Calculations on Cu2CdSnSe2S2 (space group C2, monoclinic) with HSE06 with spin–orbit coupling yield a undoped Seebeck coefficient with scattering by density of states (600 K) of -690 μV/K and a undoped Seebeck coefficient with scattering by density of states (900 K) of -450 μV/K.
With HSE06 with spin–orbit coupling, we obtain for Ca3Ir(CN)3 (space group P63/m) a undoped Seebeck coefficient with scattering by density of states (900 K) of -794 μV/K.
With r2SCAN with spin–orbit coupling, we obtain for CeTi2O6 (space group C2/c, monoclinic) a undoped Seebeck coefficient with scattering by density of states (900 K) of 997 μV/K.
Calculations on Rb2Hg2PdBr8 (space group C2/m, monoclinic) with r2SCAN with spin–orbit coupling (remark: The undoped crystal's own electrons and holes change the coefficient by 10 μV/K or more up to 10¹⁸ per cm³ at 900 K, and the second set's often at heavier doping and lower temperature too. Those values hang on the gap, and on giving electrons and holes the same relaxation time. r2SCAN usually makes a gap too narrow; The holes are so heavy that they may hop rather than move in bands, which the calculation assumes) yield a undoped Seebeck coefficient with scattering by density of states (900 K) of -972 μV/K.